DFT results

HISS run on rocksalt quicklime (space group Fm-3m), geometry: r2SCAN finished: calculated least direct gap = 6.64 eV; vs experiment: smallest direct gap 6.88 eV (NaCl type, single crystal, 2 K, direct gap at X point)
r2SCAN with HSE06 band edges run on AgBiSCl2 (space group Cmcm), Cl on S's site, in the growth that favours it most (remark: further charges may be stable) finished: formation energy with Fermi level at valence band top (charge +1) = -0.77 eV, formation energy with Fermi level at valence band top (charge -1) = 2.65 eV
r2SCAN+rVV10 with HSE06 band edges run on WS2(0001)/Ho2O2Se(0001) heterojunction (remark: 4f levels left out) finished: valence offset (film less substrate) = -0.77 eV, conduction offset (film less substrate) = -2.23 eV
DFT (r2SCAN) run on Al5Ir4Fe (space group P4/mmm) finished: interband ε2 (3 eV) = 11, interband ε2 (5 eV) = 8.5
r2SCAN+rVV10 run on TiFr2S3 (space group Cmcm) finished: electrons per atom (filled shells, Ti 3d) = 2.6, electrons per atom (filled shells, S 3p) = 4.9, band centre from the valence band top (filled shells, S 3p) = -1.74 eV
r2SCAN with HSE06 band edges run on ZWP (space group Pbcn), point defect C_O, on the 8d position, fractional coordinates 0.07, 0.35, 0.87 finished: transition level above valence band (-1/-2) = 3.97 eV, transition level below conduction band (-1/-2) = 1.30 eV
DFT-PBEsol run on PdCoY4(001) (space group C2/c), film thickness 5.1 Å finished: density of states within about 0.2 eV of the Fermi level = 0.923 states/eV per atom
B3LYP run on Cu2O (space group Pn-3m), -1.5% uniaxial strain along [110] finished: calculated band gap = 2.48 eV; vs experiment: unstrained Cu2O (cubic, Pn-3m): band gap 2.17 eV (298 K)
DFT (r2SCAN) run on In2Au8Mg (space group Immm) finished: resistivity times mean free path along worst axis = 13.3 ×10⁻¹⁶ Ω m²
r2SCAN+rVV10 run on C2/c Y2GeO5(10-1) on P21/c HfO2(11-1) finished: work of separation = 1.59 J/m², shortest distance across = 1.96 Å, interface dipole = -0.812 eV
DFT (r2SCAN) run on Au2MgBaSi2 (space group P-3m1) finished: states at Fermi level with spin-orbit coupling = 0.41 per eV per atom
r2SCAN+rVV10 with HSE06 band edges run on ZnSe(110)/VFeSb(110) heterojunction finished: valence offset (film less substrate) = -1.41 eV, conduction offset (film less substrate) = -0.509 eV
r2SCAN+U run on Fe2TiO5 (space group Cmcm), at 600 K finished: lattice thermal conductivity (a) = 4.5 W/(m K), lattice thermal conductivity (b) = 4.1 W/(m K), lattice thermal conductivity (c) = 5.6 W/(m K)
DFT (r2SCAN) run on PrCu3Ru4O12 (space group Im-3), (211) surface, ending in O over PrRu (out of PrCuRu2), O, O and O finished: work function = 4.31 eV
r2SCAN+rVV10 run on C7H8S (space group P21/c) finished: mean electron effective mass = 3.00 m_e
r2SCAN with spin–orbit coupling run on SnCuAsS4 (space group Imma) (remark: The undoped crystal's own electrons and holes change the coefficient by 10 μV/K or more up to 10¹⁸ per cm³ at 300 K, up to 10¹⁹ at 600 K and up to 10²⁰ at 900 K, and the second set's often at heavier doping and lower temperature too. Those values, of which some even have their sign reversed, hang on the gap, and on giving electrons and holes the same relaxation time. r2SCAN usually makes a gap too narrow. HSE06 gives these bands a gap of 0.66 eV) finished: undoped conductivity over relaxation time (a, 300 K) = 0.014 ×10¹⁸ per Ω m s, undoped conductivity over relaxation time (a, 600 K) = 0.60 ×10¹⁸ per Ω m s, undoped conductivity over relaxation time (a, 900 K) = 2.7 ×10¹⁸ per Ω m s, undoped conductivity over relaxation time (b, 300 K) = 0.0081 ×10¹⁸ per Ω m s, undoped conductivity over relaxation time (b, 600 K) = 0.42 ×10¹⁸ per Ω m s, undoped conductivity over relaxation time (b, 900 K) = 2.1 ×10¹⁸ per Ω m s